When Sr$_{2}$FeRhO$_{6}$ (Fm-3m) is calculated with r2SCAN+U, the d$_{NN}$(Rh–O) is 1.94 Å, the d$_{NN}$(Fe–O) is 1.98 Å and the d$_{NN}$(Sr–O) is 2.77 Å.
When diindium pentatelluride(II) (C2/c) is calculated with DFT-HSE06, the calculated minimum direct energy gap is 1.58 eV and the calculated energy gap including spin-orbit interaction is 1.31 eV.
We ran r2SCAN+rVV10 on CuSnTe$_{2}$ (P2/m) (remark: metallic, and in good metals electrons carry most of the heat) and found that its bulk-to-shear modulus ratio is 2.33, its longitudinal sound velocity is 3.20 km/s, its v$_{t}$ is 1.67 km/s, its average speed of sound is 1.87 km/s, its θ$_{D}$ is 183 K and its minimum phonon thermal conductivity is 0.39 W/m·K.
When holes in orthorhombic MgGeN2 (Pna21) is calculated with HSE06 with spin–orbit coupling, the Seebeck coefficient (1e+18 cm⁻³ doping, 900 K) is 754 μV K⁻¹, the Seebeck coefficient (1e+19 cm⁻³ doping, 900 K) is 556 μV K⁻¹, the Seebeck coefficient (1e+20 cm⁻³ doping, 900 K) is 361 μV K⁻¹ and the Seebeck coefficient (1e+21 cm⁻³ doping, 900 K) is 187 μV K⁻¹.
When Au$_{8}$Zn$_{2}$Si (Cm) is calculated with DFT-r2SCAN, the calculated band-gap energy is 0.0 eV.
We ran r2SCAN+rVV10 with HSE06 band edges on an interstitial hydrogen atom (H$_{i}$) in YMgAlSe$_{4}$ (Imma) (under the most favorable growth conditions for the defect) and found that its defect formation energy at mid-gap is 0.92 eV.
We ran DFT-r2SCAN on CoGaV3Se8 (R3m) (at 300 K) and found that its intragrain lattice thermal conductivity along a for a grain size of 100 nm is 3.1 W/m·K, its κ$_{L}$ along b in a single 100 nm grain is 3.1 W/m·K and its κ$_{L}$ along c in a single 100 nm grain is 2.3 W/m·K.
We ran r2SCAN+rVV10 with HSE06 band edges on Cd(0001)/wurtzite-type ZnO(10−10) and found that its Schottky barrier height for electrons is 0.08 eV.
We ran DFT-HSE06 on a neutral tin interstitial (Sn$_{i}$) in AgAuSn (F-43m) (24-atom supercell) and found that its density of states N(E) averaged over approximately E$_{F}$ ± 0.4 eV is 0.297 states/eV per atom.
We ran DFT-r2SCAN on ordered Mg$_{0.5}$Zn$_{0.5}$Se (P3m1) (-1% axial strain in the [0001] direction) and found that its average volume per atom is 24 Å^3/atom.
We ran r2SCAN+rVV10 on MnBiO$_{4}$(010) (Cmmm) (slab thickness = 13.5 Å) (remark: doubtful: it includes the strain energy of another functional's geometry) and found that its γ$_{surf}$ is 0.9 J m⁻².
We ran DFT-r2SCAN on MnRhPtCu (Pmmm) and found that its mean Bader charge on manganese atoms is 0.97 e, its mean Bader charge on rhodium atoms is -0.37 e, its mean Bader charge on platinum atoms is -0.80 e and its mean Bader charge on copper atoms is 0.20 e.
We ran r2SCAN+rVV10 on TlCo$_{3}$S$_{5}$ (C2/m) and found that its mass density is 6.07 g/cc and its cohesive energy per atom is 4.13 eV atom⁻¹.
We ran r2SCAN+rVV10 on Sr$_{2}$ZnN$_{2}$(001)/BaAl$_{2}$O$_{4}$(0001) and found that its W$_{sep}$ is 1.73 J m⁻², its minimum distance across the interface d$_{min}$ is 1.88 Å and its interface dipole barrier is -2.20 eV.
When C$_{26}$H$_{31}$N$_{3}$O$_{6}$ (P1) is calculated with r2SCAN+rVV10 shifted to the HSE06 gap, the energy at which direct absorption first reaches 1 per micrometre is 3.97 eV, the calculated energy difference ΔE (absorption onset minus band gap) is 0.06 eV, the energy at which direct absorption first reaches 10 per micrometre is 3.97 eV, the absorption coefficient at 589 nm from direct transitions is 0.00 per μm and the ideal solar conversion efficiency of a 0.5 micron thick PV cell without phonon-assisted absorption is 0.0 %.
We ran DFT-r2SCAN on neutral phosphorus on the gallium site (PGa) (site 4 of 4) in Ga$_{6}$N$_{5}$P (R3) (24-atom supercell) and found that its mean outward relaxation of the nearest neighbours around the defect is 0.086 Å and its maximum atomic displacement in the host lattice is 0.690 Å.
We ran r2SCAN with spin–orbit coupling on electrons as charge carriers in Zn$_{2}$InAsO$_{6}$ (C2/c) and found that its Seebeck coefficient (1e+18 cm⁻³ doping, 600 K) is -401 μV K⁻¹, its Seebeck coefficient (1e+19 cm⁻³ doping, 600 K) is -211 μV K⁻¹ and its Seebeck coefficient (1e+20 cm⁻³ doping, 600 K) is -70 μV K⁻¹.
When Lu$_{5}$TlWO$_{12}$ (P1) is calculated with DFT-PBEsol, the min. optical phonon freq. at Γ (imag. as negative) is 67.68 cm^-1, the one-third of the trace of the high-frequency dielectric tensor is 5.104 and the polarization-averaged long-wavelength refractive index is 2.259.
When KBaBiCdO6 (F-43m) is calculated with r2SCAN+rVV10, the mass density is 6.45 g/cc, the E$_{compound}$ − E$_{competing}$ phases is 221 meV/atom, the cohesive energy per atom is 3.81 eV atom⁻¹ and the total density of states (TDOS) at E$_{F}$ is 0.64 per eV per atom.
We ran DFT-HSE06 on beryllium incorporated on the gallium sublattice paired with aluminum incorporated on the gallium sublattice (BeGa–AlGa) in α-gallium nitride and found that its acceptor ionization energy (0/1-) is 0.43 eV and its (0/1-) CTL below the CBM is 2.77 eV.
When gallium incorporated on the aluminum sublattice (GaAl) (next to 3 Ag and 9 Al) in AgAl (R-3m) (1 out of 16) is calculated with DFT (LDA), the density of states N(E) averaged over approximately E$_{F}$ ± 0.4 eV is 0.279 states/eV per atom.
When Rb$_{2}$SnTe$_{2}$S (P-1) is calculated with DFT-HSE06, the calculated band-gap energy is 2.4 eV.
When W$_{2}$TaAl$_{3}$ (Cmmm) is calculated with WC, the density of states N(E) averaged over approximately E$_{F}$ ± 0.2 eV is 0.511 states/eV per atom.
We ran SevenNet-l3i5 (machine-learned potential) on B$_{4}$PAs$_{2}$Sb (R3m) ((11-20) plane strained biaxially by +1%) and found that its min. optical phonon freq. at Γ (imag. as negative) is 79.33 cm^-1.
We ran DFT-r2SCAN on VMo$_{2}$Cr$_{3}$ (Cmmm) and found that its N(E$_{F}$) is 0.39 per eV per atom.
We ran DFT-r2SCAN on Li$_{3}$As$_{11}$ (Cm) and found that its average electron effective mass is 0.31 m₀.
We ran DFT-r2SCAN on ScPd$_{2}$Ge$_{3}$ (I4/mmm) and found that its CIELAB lightness L* is 82, its a* (CIELAB colour) is -1, its CIELAB b* is 5 and its chroma in the CIE L*a*b* colour space is 5.
When a vacant selenium site (VSe) in silicon diselenide (SiSe$_{2}$) (I4/mcm) is calculated with r2SCAN+rVV10 with HSE06 band edges, the unpaired electron count at charge 0 is 0.00 and the unpaired electron count at charge -1 is 1.
We ran r2SCAN+rVV10 on BaSiAs$_{3}$ (P1) and found that its C$_{44}$ is 15.4 GPa, its C$_{55}$ is 8.7 GPa, its C$_{66}$ is 10.5 GPa, its C$_{14}$ is 0.1 GPa, its C$_{15}$ is 1.6 GPa and its C$_{16}$ is -1.2 GPa.
When a vacant mercury site (VHg) in Cu$_{2}$HgSiTeS$_{3}$ (Cm) (under the most favorable growth conditions for the defect) is calculated with r2SCAN with HSE06 band edges (remark: further charges may be stable), the defect formation energy at the valence band maximum (q = -2) is 1.72 eV.
When ordered MgTe$_{0.5}$Se$_{0.5}$ (R3m) is calculated with r2SCAN+rVV10, the isochoric specific heat capacity (298 K) is 0.363 J g⁻¹ K⁻¹.
We ran r2SCAN+rVV10 on NaNO$_{3}$(10-11)/hexagonal GaN(11-20) and found that its W$_{sep}$ is 0.582 J m⁻², its minimum distance across the interface d$_{min}$ is 2.03 Å and its interface dipole barrier is -1.10 eV.